DFT results

α-PbO2-type MgF<sub>2</sub>, 600 K by DFT-r2SCAN -> κ<sub>L</sub>,a 5.7 W/mK, b-axis lattice thermal conductivity 6.7 W/mK, phonon thermal conductivity parallel to c 8.1 W/mK
schreibersite (Fe<sub>2</sub>NiP) by DFT-r2SCAN -> DOS at the Fermi level 0.57 per eV per atom
Ru<sub>3</sub>RhSn<sub>8</sub> in No. 89 by DFT-HSE06 -> heat of formation -0.28 eV atom⁻¹
Ba<sub>3</sub>Pd<sub>4</sub>Bi<sub>2</sub> in No. 12 by r2SCAN+rVV10 -> elastic tensor component C<sub>11</sub> 72.1 GPa, elastic tensor component C<sub>12</sub> 32.1 GPa, elastic tensor component C<sub>13</sub> 41.5 GPa, elastic tensor component C<sub>22</sub> 108 GPa, elastic tensor component C<sub>23</sub> 49.8 GPa, elastic tensor component C<sub>33</sub> 82.9 GPa
Sc3MgRu2 in P4/mmm by DFT-r2SCAN -> average volume per atom 18.9 Å³ per atom
GdSF in P4/nmm by DFT-r2SCAN -> elastic tensor component C<sub>11</sub> 186 GPa, elastic tensor component C<sub>12</sub> 74.2 GPa, elastic tensor component C<sub>13</sub> 78.1 GPa, elastic tensor component C<sub>33</sub> 170 GPa, elastic tensor component C<sub>44</sub> 57.7 GPa, elastic tensor component C<sub>66</sub> 74.1 GPa
YPS in No. 62 by HSE06 + SOC -> undoped electrical conductivity over relaxation time along the a axis at 600 K 0.0063 ×10¹⁸ per Ω m s, undoped electrical conductivity over relaxation time along the a axis at 900 K 0.19 ×10¹⁸ per Ω m s, intrinsic σ/τ along b at 600 K 0.0018 ×10¹⁸ per Ω m s, intrinsic σ/τ along b at 900 K 0.053 ×10¹⁸ per Ω m s, relaxation-time-normalized electrical conductivity of the undoped crystal parallel to the c axis at 600 K 0.00038 ×10¹⁸ per Ω m s, relaxation-time-normalized electrical conductivity of the undoped crystal parallel to the c axis at 900 K 0.011 ×10¹⁸ per Ω m s
AuInGa in P4/nmm by DFT-r2SCAN -> imaginary part of the interband dielectric function at 3 eV 8.3, imaginary part of the interband dielectric function at 5 eV 4.0
RuNiP in No. 216 by SevenNet-0 (machine-learned potential) -> max. Γ phonon freq. (computed cell) 370.9 cm^-1
Li6Br2ICl3 in P1 by DFT-r2SCAN -> crystallographic density D<sub>x</sub> 2.526 g/cm3, nearest-neighbor distance averaged over all atoms 2.428 Å, a-axis lattice constant 7.027 Å, cell length b 7.043 Å, c 7.055 Å, mean interatomic distance between iodine and its 4 nearest neighbouring atoms 2.721 Å
LiCa<sub>2</sub>AgBr<sub>6</sub> in No. 146 by PET-MAD-S 1.6 (machine-learned potential) -> heat of formation -1.93 eV atom⁻¹
GdNbO<sub>4</sub> in No. 13 by DFT-r2SCAN -> EFG tensor eigenvalue V<sub>zz</sub> for Gd -6.69 ×10²¹ V/m², EFG asymmetry parameter η at the Gd site 0.69, absolute value of eQV_zz/h at the gadolinium nucleus 205 MHz, highest nuclear quadrupole resonance frequency of gadolinium 111 MHz, EFG tensor eigenvalue V<sub>zz</sub> for Nb -12.0 ×10²¹ V/m², EFG asymmetry parameter η at the Nb site 0.14
Rb<sub>3</sub>Cs<sub>3</sub>Cd<sub>6</sub>AsP<sub>5</sub> in No. 157 by vdW-DF3-opt2 (remark: doubtful: the gap is so narrow that the bands may be crossed or inverted) -> computed minimum direct band gap 0.037 eV
MgAs<sub>2</sub>O<sub>6</sub> in No. 162 by DFT-HSE06 -> average volume per atom 9.9 Å³ per atom
amorphous Sn<sub>33.33</sub>O<sub>66.67</sub>, V<sub>O</sub>, average over sites, Fermi level at the valence band maximum, referenced to the O<sub>2</sub> molecule by DFT-HSE06 (remark: this method failed its lab check; a learned potential made the glass; only 1 of 6 sites gave a value; the carrier often lies away from the defect) -> formation energy in charge state +1 0.09 eV, formation energy in charge state -1 5.64 eV
Mg<sub>2</sub>HfO<sub>4</sub> in No. 12, Li<sub>Mg</sub> by DFT-HSE06 (remark: further charges may be stable) -> acceptor ionization energy (0/-1) 0.74 eV, (0/-1) defect level below the bottom of the conduction band 4.75 eV